Fm-3m Al(111)/P63/mmc Tl(0001) interface by r²SCAN+rVV10 => interfacial work of separation 1.12 J m⁻², minimum interfacial distance 2.91 Å, ΔΦ (Al relative to Tl) 0.41 eV
Y2Ga6As3N5 (Amm2, No. 38) by PET-MAD-S 1.6 (machine-learned potential) => average volume per atom 16.3 Å^3/atom
m-HfO2, interstitial N atom neighboring an interstitial N atom by r²SCAN (remark: N_i–N_i(+6) may not be converged) => (6+/4+) thermodynamic transition level above the valence band edge -0.27 eV
Be2SeS (I-42d) by r²SCAN => formation energy relative to the convex hull 10 meV atom⁻¹, cohesive energy per atom 4.34 eV atom⁻¹, D_calc 3.40 g/cc
yttrium zirconium antimonide (YZrSb) (P4/nmm, No. 129) by PET-MAD-S 1.6 (machine-learned potential) => softest optical mode frequency at q = 0 (negative if unstable) 80.65 cm⁻¹
SbBO3 (P21/c), at 600 K by r²SCAN+rVV10 => frequency below which phonons contribute 50% of κ_L in 100 nm grains 54 cm⁻¹, frequency below which phonons contribute 90% of κ_L in 100 nm grains 418 cm⁻¹
mercury hafnium selenide (HgHfSe2) (R-3m, No. 166) by r²SCAN+rVV10 => electric field gradient V_zz at Hf -6.19 ×10²¹ V/m², η_Q(Hf) 0.01, absolute value of the nuclear quadrupole coupling constant of hafnium 504 MHz, highest pure quadrupole resonance frequency of hafnium 108 MHz, electric field gradient V_zz at Se 1.59 ×10²¹ V/m², η_Q(Se) 0.00
LaPd6Al (P4/mmm) by r²SCAN => absorptive part of the interband relative permittivity at 0.5 eV 12, absorptive part of the interband relative permittivity at 0.75 eV 25, absorptive part of the interband relative permittivity at 1 eV 30, absorptive part of the interband relative permittivity at 1.25 eV 36, absorptive part of the interband relative permittivity at 1.5 eV 29, absorptive part of the interband relative permittivity at 2 eV 26
intermetallic LiBi (R-3m, No. 166) by DFT-LDA (remark: doubtful) => relative energy E_rel (reference: P4/mmm structure) 43.04 meV atom⁻¹
intermetallic Y16Ru5In14 (P2/m, No. 10) by r²SCAN => net magnetic moment μ 0.00 μB per atom
intermetallic Sc3Rh2In3 (P-62m, No. 189) by r²SCAN => partial DOS of Sc 3d states at E_F per eV and Sc atom 0.60, partial DOS of Rh 4d states at E_F per eV and Rh atom 0.39, partial DOS of In 5s states at E_F per eV and In atom 0.031, partial DOS of In 5p states at E_F per eV and In atom 0.47
calcium indium phosphide (Ca3InP3) (Pnma, No. 62), P antisite on the In site by r²SCAN with HSE06 band edges (remark: further charges may be stable) => zero-phonon line (ZPL) for electron capture at q = +2 0.99 eV, Franck–Condon shift for electron capture at charge +2 0.34 eV, ⟨ħω⟩ (e⁻ capture, initial q = +2) 30 meV, Huang–Rhys factor (lower bound) for electron capture in the +2 charge state 11.4, classical barrier for electron capture by multiphonon emission at a center of charge +2 0.31 eV, peak photon energy emitted if electron capture by the +2 charge state is radiative 0.65 eV
monoclinic ZrO2 (P21/c), Ti on Zr's site next to interstitial O by HSE (remark: the host may rearrange around Ti_Zr–O_i(-3)) => (2-/3-) thermodynamic transition level above the valence band edge 4.01 eV, (2-/3-) thermodynamic transition level below the conduction band edge 1.20 eV
lanthanum cerium neptunium nitride (La2CeNpN4) (P2/m, No. 10) by r²SCAN => calculated band gap 0.00 eV
zirconium cobalt phosphide (ZrCoP) (Pnma, No. 62) by r²SCAN => visible light transmission (VLT) at 200 nm film thickness 0.00 %, plasmonic FOM (−Re ε/Im ε) at 555 nm 0.00, reflectance (555 nm) 50 %, reflectance difference between polarizations at 555 nm 16 points
L12 Pt3Cd, biaxial ε_∥ = +0.8%, (001) plane by WC => DOS near E_F (about ±0.2 eV) 0.929 states/eV per atom, average electron speed at the Fermi level 4.270 10⁵ m/s
γ-TiCu (P4/nmm, No. 129) by GGA-PBEsol => D_calc 6.69 g/cc, energy relative to competing phases -13 meV atom⁻¹, density of states at the Fermi energy 0.61 per eV per atom; vs expt.: TiCu (amorphous): density 6.25 g/cm³
yttrium magnesium carbide (Y4Mg2C) (Cmmm, No. 65) by r²SCAN => heat of formation -0.25 eV atom⁻¹
tetragonal Sr2MgMoO6, absolute temperature 300 K by r²SCAN => constant-volume heat capacity 2.65 MJ/(m³ K), 3rd-order/2nd-order force ratio in percent for thermal displacements with classical statistics 14
Cu2CdSiSe2S2 (C2, No. 5), interstitial H atom, at the chemical potential limit most favorable to the defect by r²SCAN with HSE06 band edges => energy of defect formation with the Fermi level at the gap centre 1.83 eV
intermetallic NbFeIrPt (I-4m2, No. 119) by r²SCAN => partial DOS of Nb 4d states at E_F per eV and Nb atom 0.59, partial DOS of Fe 3d states at E_F per eV and Fe atom 0.68, partial DOS of Ir 5d states at E_F per eV and Ir atom 0.32, partial DOS of Pt 5d states at E_F per eV and Pt atom 0.15
intermetallic Ca3GaAlSn2 (Imm2, No. 44) by r²SCAN => C11 112 GPa, C12 17.6 GPa, C13 26.4 GPa, C22 72.5 GPa, C23 19.5 GPa, C33 103 GPa
intermetallic VCo2Ni (R-3m, No. 166), (0001)-oriented surface by GGA-PBEsol => surface energy 2.72 J m⁻²
Zn3Ni2Mn4O12 (C2/c) by r²SCAN+U => C46 2.7 GPa